DFT results

* WPd12Zn3 (P4/mmm, no. 123): r²SCAN absorptive part of the interband relative permittivity at 3 eV 16, absorptive part of the interband relative permittivity at 5 eV 5.7
* YSc2MgC (P4/mmm): r²SCAN absorptive part of the interband relative permittivity at 0.5 eV 18, absorptive part of the interband relative permittivity at 0.75 eV 16, absorptive part of the interband relative permittivity at 1 eV 15, absorptive part of the interband relative permittivity at 1.25 eV 17, absorptive part of the interband relative permittivity at 1.5 eV 18, absorptive part of the interband relative permittivity at 2 eV 14
* BaZnGaGe2 (I-4m2, no. 119): r²SCAN absorptive part of the interband relative permittivity at 0.5 eV 13, absorptive part of the interband relative permittivity at 0.75 eV 29, absorptive part of the interband relative permittivity at 1 eV 32, absorptive part of the interband relative permittivity at 1.25 eV 28, absorptive part of the interband relative permittivity at 1.5 eV 24, absorptive part of the interband relative permittivity at 2 eV 30
* Sc3Pd4Ga (P4/mmm): r²SCAN absorptive part of the interband relative permittivity at 3 eV 7.3, absorptive part of the interband relative permittivity at 5 eV 13
* La4Zn3Sn (R-3m): r²SCAN absorptive part of the interband relative permittivity at 3 eV 9.9, absorptive part of the interband relative permittivity at 5 eV 7.1
* V2MoPt (P4/mmm): r²SCAN absorptive part of the interband relative permittivity at 3 eV 28, absorptive part of the interband relative permittivity at 5 eV 10
* Ca2Pd3CuSb4 (P-4m2, no. 115): r²SCAN absorptive part of the interband relative permittivity at 3 eV 10, absorptive part of the interband relative permittivity at 5 eV 7.8
* NbNi7As2 (I4/mmm, no. 139): r²SCAN absorptive part of the interband relative permittivity at 0.5 eV 75, absorptive part of the interband relative permittivity at 0.75 eV 62, absorptive part of the interband relative permittivity at 1 eV 38, absorptive part of the interband relative permittivity at 1.25 eV 51, absorptive part of the interband relative permittivity at 1.5 eV 44, absorptive part of the interband relative permittivity at 2 eV 25
* Hf2Pt9In (P4/mmm, no. 123): r²SCAN absorptive part of the interband relative permittivity at 0.5 eV 26, absorptive part of the interband relative permittivity at 0.75 eV 25, absorptive part of the interband relative permittivity at 1 eV 22, absorptive part of the interband relative permittivity at 1.25 eV 21, absorptive part of the interband relative permittivity at 1.5 eV 25, absorptive part of the interband relative permittivity at 2 eV 40
* Y3Pt3Al8 (C2/m, no. 12): r²SCAN absorptive part of the interband relative permittivity at 3 eV 14, absorptive part of the interband relative permittivity at 5 eV 8.0
* Y4GeSi3 (Pmm2, no. 25): r²SCAN absorptive part of the interband relative permittivity at 0.5 eV 10, absorptive part of the interband relative permittivity at 0.75 eV 23, absorptive part of the interband relative permittivity at 1 eV 19, absorptive part of the interband relative permittivity at 1.25 eV 14, absorptive part of the interband relative permittivity at 1.5 eV 13, absorptive part of the interband relative permittivity at 2 eV 13
* CuAu5In2 (Pbam, no. 55): r²SCAN absorptive part of the interband relative permittivity at 3 eV 7.6, absorptive part of the interband relative permittivity at 5 eV 4.5
* KCd2Zn2P3 (R-3m, no. 166): r²SCAN absorptive part of the interband relative permittivity at 3 eV 9.6, absorptive part of the interband relative permittivity at 5 eV 10
* SmAuSb2 (P4/nmm, no. 129): r²SCAN+rVV10 absorptive part of the interband relative permittivity at 3 eV 17, absorptive part of the interband relative permittivity at 5 eV 7.2
* La2AgSi3 (Imm2, no. 44): r²SCAN absorptive part of the interband relative permittivity at 3 eV 12, absorptive part of the interband relative permittivity at 5 eV 8.4
* TiAlGe (P4/nmm, no. 129): r²SCAN absorptive part of the interband relative permittivity at 3 eV 24, absorptive part of the interband relative permittivity at 5 eV 17